r2SCAN gives ReK3O4 (I-42m, No. 121) an energy above hull of 8 meV/atom, a cohesive energy of 4.52 eV/atom, a density of 4.13 g/cm³ and a formation energy with spin-orbit coupling of -1.832 eV/atom.
Experiment gives Hg3Se2Cl2 (I213) a density of 7.65 g/cm³ (cubic, X-ray density). r2SCAN+rVV10 predicts that Hg3Se2Cl2 (I2_13, No. 199) has an energy above hull of 0.0 meV/atom, a cohesive energy of 2.05 eV/atom, a density of 7.42 g/cm³ and a formation energy with spin-orbit coupling of -0.586 eV/atom.
r2SCAN+U predicts that V9O17 (P1) has an energy above hull of 9 meV/atom and a density of 4.65 g/cm³.
r2SCAN+rVV10 predicts that Ba2AsS3Cl (Pnma, No. 62) has an energy above hull of 0.0 meV/atom, a cohesive energy of 4.44 eV/atom and a density of 4.11 g/cm³.
r2SCAN+rVV10 gives C30H30Fe2N6O11 (C2, No. 5) an energy above hull of 193 meV/atom, a cohesive energy of 5.04 eV/atom and a density of 1.61 g/cm³.
r2SCAN+U gives Rb2NiPdCl6 (Fm-3m) an energy above hull of 51 meV/atom and a density of 3.80 g/cm³.
r2SCAN+U gives AlFeCuO4 (P2_1, No. 4) an energy above hull of 40 meV/atom and a density of 5.02 g/cm³.
r2SCAN predicts that Y3TiO8H3 (P2_1/m, No. 11) has an energy above hull of 0.0 meV/atom, a cohesive energy of 6.11 eV/atom and a density of 4.52 g/cm³.
r2SCAN+rVV10 gives Rh2NiCs2Se4 (Fmmm, No. 69) an energy above hull of 17 meV/atom, a cohesive energy of 3.96 eV/atom and a density of 5.76 g/cm³.
r2SCAN+rVV10 gives KYPo2 (R-3m) an energy above hull of 0.0 meV/atom, a cohesive energy of 3.92 eV/atom, a density of 6.07 g/cm³ and a formation energy with spin-orbit coupling of -1.278 eV/atom.
r2SCAN gives ZnSrAsH (P3m1, No. 156) an energy above hull of 0.0 meV/atom, a cohesive energy of 2.97 eV/atom and a density of 5.12 g/cm³.
r2SCAN+rVV10 predicts that HoAgKCl5 (C2/c, No. 15) (remark: 4f levels left out) has an energy above hull of 56 meV/atom and a density of 3.60 g/cm³.
r2SCAN+rVV10 predicts that KLi2CuI4 (I-42m) has an energy above hull of 52 meV/atom, a cohesive energy of 2.87 eV/atom, a density of 4.04 g/cm³ and a formation energy with spin-orbit coupling of -1.088 eV/atom.
In experiments on ZnFe2O4 (spinel, Fd-3m), the density is 5.33 g/cm³ (specific gravity). r2SCAN+U predicts that ZnFe2O4 (R3m) has an energy above hull of 18 meV/atom and a density of 5.34 g/cm³.
r2SCAN gives MoTbO4F (P2_1/c, No. 14) (remark: 4f levels left out) an energy above hull of 0.0 meV/atom and a density of 5.69 g/cm³.
r2SCAN+U predicts that Sn2NpRbBr8 (P2/m, No. 10) has an energy above hull of 68 meV/atom and a density of 4.35 g/cm³.
In the lab, VOF2 (phase not stated) shows a density of 3.396 g/cm³ (293 K, pycnometry). r2SCAN+U predicts that VOF2 (Cc, No. 9) has an energy above hull of 30 meV/atom and a density of 3.46 g/cm³.
r2SCAN+U gives Ni2Te3O8 (C2/c, No. 15) an energy above hull of 0.0 meV/atom, a density of 5.64 g/cm³ and a formation energy with spin-orbit coupling of -1.213 eV/atom.
r2SCAN predicts that Cu3Ca2O5 (Cmmm, No. 65) has an energy above hull of 28 meV/atom, a cohesive energy of 4.75 eV/atom and a density of 4.96 g/cm³.
r2SCAN gives Sr2V2O13Se3 (P2_1/c, No. 14) an energy above hull of 0.0 meV/atom, a cohesive energy of 4.90 eV/atom and a density of 3.97 g/cm³.
r2SCAN gives Ba2La2MgTi3O12 (R-3m) an energy above hull of 23 meV/atom, a cohesive energy of 6.55 eV/atom and a density of 6.09 g/cm³.
r2SCAN predicts that PuLaLi2F8 (I-4, No. 82) has an energy above hull of 46 meV/atom, a cohesive energy of 5.36 eV/atom, a density of 5.65 g/cm³ and a formation energy with spin-orbit coupling of -3.887 eV/atom.
r2SCAN+rVV10 gives PbTl2CsBr5 (Immm, No. 71) an energy above hull of 78 meV/atom, a cohesive energy of 2.95 eV/atom, a density of 5.28 g/cm³ and a formation energy with spin-orbit coupling of -1.106 eV/atom.
r2SCAN+rVV10 gives RbSH (P2_1/m, No. 11) an energy above hull of 13 meV/atom, a cohesive energy of 3.00 eV/atom and a density of 2.56 g/cm³.
r2SCAN predicts that PaRaO2N (P4/mmm, No. 123) has an energy above hull of 0.0 meV/atom, a cohesive energy of 6.57 eV/atom, a density of 9.43 g/cm³ and a formation energy with spin-orbit coupling of -2.926 eV/atom.
r2SCAN predicts that HgCuBa2O4 (P4/mmm, No. 123) has an energy above hull of 0.0 meV/atom, a cohesive energy of 4.30 eV/atom, a density of 6.87 g/cm³ and a formation energy with spin-orbit coupling of -1.835 eV/atom.
r2SCAN predicts that SnZnSi4O10 (P4/ncc, No. 130) has an energy above hull of 98 meV/atom, a cohesive energy of 5.79 eV/atom, a density of 3.69 g/cm³ and a formation energy with spin-orbit coupling of -2.553 eV/atom.
r2SCAN+rVV10 gives NaSrGaP2 (C2/m) an energy above hull of 89 meV/atom, a cohesive energy of 3.40 eV/atom and a density of 3.29 g/cm³.
r2SCAN+rVV10 gives TlGeBr3 (Pnma) an energy above hull of 0.0 meV/atom, a cohesive energy of 2.92 eV/atom, a density of 5.79 g/cm³ and a formation energy with spin-orbit coupling of -0.707 eV/atom.
In experiments on WLa2O6 (phase not stated), the formation enthalpy is -2807 kJ/mol. r2SCAN gives WLa2O6 (P2_12_12_1, No. 19) an energy above hull of 16 meV/atom, a cohesive energy of 6.91 eV/atom, a density of 6.89 g/cm³ and a formation energy with spin-orbit coupling of -3.252 eV/atom.
r2SCAN+rVV10 gives SnIBr (P3m1, No. 156) an energy above hull of 38 meV/atom, a cohesive energy of 2.78 eV/atom, a density of 4.86 g/cm³ and a formation energy with spin-orbit coupling of -0.635 eV/atom.
r2SCAN predicts that Zn2K2Si8O19 (C2, No. 5) has an energy above hull of 0.0 meV/atom, a cohesive energy of 5.88 eV/atom and a density of 2.94 g/cm³.